{"formula": "Pt4Pd3Si", "sg": "#139", "case": "strained +2.25% in shear between [110] and [001]", "xc": "PET-OMat-S (machine-learned potential)", "wavenumber of the lowest-lying optical phonon at the Brillouin zone centre (negative if imaginary) [1/cm]": 61.84}
{"formula": "LaRu2B2", "sg": "I4/mmm", "xc": "HSE", "wavenumber of the lowest-lying optical phonon at the Brillouin zone centre (negative if imaginary) [1/cm]": 77.07}
{"formula": "MgNbNi2", "sg": "#123", "xc": "AM05", "wavenumber of the lowest-lying optical phonon at the Brillouin zone centre (negative if imaginary) [1/cm]": 153.0}
{"formula": "MgPt2Ga", "sg": "#123", "xc": "HSE", "wavenumber of the lowest-lying optical phonon at the Brillouin zone centre (negative if imaginary) [1/cm]": 84.26}
{"formula": "Pt2Ge3S2Se3", "sg": "R3m", "case": "at 0.5 GPa", "xc": "PET-OMat-S (machine-learned potential)", "wavenumber of the lowest-lying optical phonon at the Brillouin zone centre (negative if imaginary) [1/cm]": -87.30}
{"formula": "In2AlAs2Sb", "sg": "#156", "case": "in the unit cell of In2AlP2Sb", "xc": "HSE", "wavenumber of the lowest-lying optical phonon at the Brillouin zone centre (negative if imaginary) [1/cm]": 33.17}
{"formula": "SrMgAsBr", "sg": "#129", "xc": "MACE-MPA-0 (machine-learned potential)", "wavenumber of the lowest-lying optical phonon at the Brillouin zone centre (negative if imaginary) [1/cm]": 10.47}
{"formula": "YMn2Ge2", "sg": "#139", "xc": "PET-OMat-S (machine-learned potential)", "wavenumber of the lowest-lying optical phonon at the Brillouin zone centre (negative if imaginary) [1/cm]": 134.0}
{"formula": "Sn3Ge5", "sg": "P-4m2", "case": "+0.75% biaxial strain in the (110) plane", "xc": "r²SCAN", "wavenumber of the lowest-lying optical phonon at the Brillouin zone centre (negative if imaginary) [1/cm]": 52.80}
{"formula": "La2CuAsS5", "sg": "Ima2", "case": "on the lattice of La2CuSbS5", "xc": "PET-OMat-S (machine-learned potential)", "wavenumber of the lowest-lying optical phonon at the Brillouin zone centre (negative if imaginary) [1/cm]": -37.80}
{"formula": "SiC", "sg": "#156", "case": "+3% biaxial (11-20) strain at constant perpendicular cell length", "xc": "GGA-PBEsol", "wavenumber of the lowest-lying optical phonon at the Brillouin zone centre (negative if imaginary) [1/cm]": 159.7}
{"formula": "CH2ClF", "sg": "#4", "case": "at 1 gigapascals", "xc": "rVV10", "wavenumber of the lowest-lying optical phonon at the Brillouin zone centre (negative if imaginary) [1/cm]": 67.56}
{"formula": "PbFe2I6", "sg": "#12", "case": "in the unit cell of PbMn2I6", "xc": "rVV10", "wavenumber of the lowest-lying optical phonon at the Brillouin zone centre (negative if imaginary) [1/cm]": 24.58}
{"formula": "Hf4IrAu", "sg": "#123", "xc": "HSE", "wavenumber of the lowest-lying optical phonon at the Brillouin zone centre (negative if imaginary) [1/cm]": 63.61}
{"formula": "SrAlSn3", "sg": "#107", "xc": "r²SCAN", "wavenumber of the lowest-lying optical phonon at the Brillouin zone centre (negative if imaginary) [1/cm]": 48.30}
{"formula": "ordered Zr1.5Ti0.5PS2", "sg": "#6", "xc": "HSE06+D3(BJ)", "wavenumber of the lowest-lying optical phonon at the Brillouin zone centre (negative if imaginary) [1/cm]": 112.0}
{"formula": "Cd5HgSe4Te2", "sg": "P3m1", "case": "+4.5% uniaxial strain along [11-20]", "xc": "r²SCAN", "wavenumber of the lowest-lying optical phonon at the Brillouin zone centre (negative if imaginary) [1/cm]": 16.25}
{"formula": "TlFeB2O6", "sg": "R-3", "xc": "HSE", "remark": "not the ground state", "wavenumber of the lowest-lying optical phonon at the Brillouin zone centre (negative if imaginary) [1/cm]": 142.8}
{"formula": "Sn4SiGe3", "sg": "Cm", "xc": "SevenNet-0+D3(BJ) (machine-learned potential)", "wavenumber of the lowest-lying optical phonon at the Brillouin zone centre (negative if imaginary) [1/cm]": 41.11}
{"formula": "ScLa2Y", "sg": "#123", "xc": "HSEsol", "wavenumber of the lowest-lying optical phonon at the Brillouin zone centre (negative if imaginary) [1/cm]": -34.95}
{"formula": "ordered Au2AgZn0.5Cd0.5", "sg": "#139", "case": "+3% [110] uniaxial strain", "xc": "GGA-PBEsol", "wavenumber of the lowest-lying optical phonon at the Brillouin zone centre (negative if imaginary) [1/cm]": 55.13}
{"formula": "CaAuF5", "sg": "#2", "case": "(001)-plane biaxial strain: +1%", "xc": "r²SCAN", "wavenumber of the lowest-lying optical phonon at the Brillouin zone centre (negative if imaginary) [1/cm]": 72.65, "mean clamped-ion dielectric constant": 2.255, "static refractive index n(0) averaged over directions": 1.502}
{"formula": "3R-WS2", "sg": "#160", "case": "-2.4% [1-100] uniaxial strain", "xc": "optB86b-vdW", "wavenumber of the lowest-lying optical phonon at the Brillouin zone centre (negative if imaginary) [1/cm]": 293.0}
{"formula": "YAg5", "sg": "#216", "xc": "GGA-PBEsol", "wavenumber of the lowest-lying optical phonon at the Brillouin zone centre (negative if imaginary) [1/cm]": 39.85}